With r2SCAN meta-GGA, we obtain for Sc3RhGa3Sn2 (space group P-62m, #189) an elastic tensor component C11 of 142 GPa, an elastic tensor component C12 of 58.3 GPa, an elastic tensor component C13 of 58.1 GPa, an elastic tensor component C33 of 172 GPa and an elastic tensor component C44 of 68.1 GPa.
With r2SCAN meta-GGA, we obtain for CaHf(PO4)2 (space group C2/m, #12) an elastic tensor component C44 of 66.8 GPa, an elastic tensor component C55 of 52.3 GPa, an elastic tensor component C66 of 42.7 GPa, an elastic tensor component C15 of 24.3 GPa, an elastic tensor component C25 of 25.9 GPa and an elastic tensor component C35 of 11.8 GPa.
Calculations on CaBe2N2 (space group I4/mcm, #140) with r2SCAN meta-GGA yield an elastic tensor component C11 of 295 GPa, an elastic tensor component C12 of 231 GPa, an elastic tensor component C13 of 24.2 GPa, an elastic tensor component C33 of 134 GPa, an elastic tensor component C44 of 45.1 GPa and an elastic tensor component C66 of 192 GPa.
With r2SCAN meta-GGA, we obtain for RhPTe (space group P213, #198) an elastic tensor component C11 of 307 GPa, an elastic tensor component C12 of 58.4 GPa and an elastic tensor component C44 of 78.1 GPa.
Calculations on Y6Ru5Pt (space group Immm, #71) with r2SCAN meta-GGA yield an elastic tensor component C44 of 43.5 GPa, an elastic tensor component C55 of 68.4 GPa and an elastic tensor component C66 of 43.1 GPa.
Calculations on CaIn3Bi4 (space group C2/m, #12) with r2SCAN+rVV10 yield an elastic tensor component C44 of 20.3 GPa, an elastic tensor component C55 of 12.1 GPa, an elastic tensor component C66 of 17.5 GPa, an elastic tensor component C15 of -6.4 GPa, an elastic tensor component C25 of -0.5 GPa and an elastic tensor component C35 of 1.4 GPa.
Calculations on Sc6Zn5In (space group Immm) with r2SCAN meta-GGA yield an elastic tensor component C11 of 165 GPa, an elastic tensor component C12 of 62.4 GPa, an elastic tensor component C13 of 15.0 GPa, an elastic tensor component C22 of 117 GPa, an elastic tensor component C23 of 62.6 GPa and an elastic tensor component C33 of 162 GPa.
Calculations on LaYIrGe2 (space group C2/m, #12) with r2SCAN meta-GGA yield an elastic tensor component C46 of -4.5 GPa.
With r2SCAN meta-GGA, we obtain for PdAu2 (space group I4/mmm, #139) an elastic tensor component C11 of 185 GPa, an elastic tensor component C12 of 141 GPa, an elastic tensor component C13 of 161 GPa, an elastic tensor component C33 of 182 GPa, an elastic tensor component C44 of 57.4 GPa and an elastic tensor component C66 of 32.6 GPa.
Calculations on Sr3Fe2ScO9 (space group P-3m1, #164) with r2SCAN+U yield an elastic tensor component C11 of 271 GPa, an elastic tensor component C12 of 96.7 GPa, an elastic tensor component C13 of 88.7 GPa, an elastic tensor component C33 of 276 GPa, an elastic tensor component C44 of 87.2 GPa and an elastic tensor component C14 of 10.7 GPa.
With r2SCAN meta-GGA, we obtain for Ba3InGaSi2 (space group Imm2) an elastic tensor component C44 of 21.2 GPa, an elastic tensor component C55 of 14.2 GPa and an elastic tensor component C66 of 31.9 GPa.
With r2SCAN+U, we obtain for FeScF5 (space group P21/c, #14) an elastic tensor component C46 of 3.6 GPa.